DFT results

| formula | symmetry | system | theory | remark | surface energy per unit area [J/m2] |
|---|---|---|---|---|---|
| aluminum tin oxide Al4SnO7 | Pmn21, no. 31 | (110) slab, O-terminated, with Sn beneath | r2SCAN | - | 1.30 |
| zirconium rhodium arsenide ZrRhAs | Pnma, no. 62 | (010) slab, slab thickness = 3.9 Å | r2SCAN+D3(BJ)+SOC | doubtful: it includes the strain energy of another functional's geometry | 2.13 |
| Ca3Bi4 | Fdd2 | (111) surface | r2SCAN | - | 0.44 |
| HfSeTe(110) surface | F-43m, no. 216 | slab thickness = 11.0 Å | MS2 | doubtful: it includes the strain energy of another functional's geometry | 0.41 |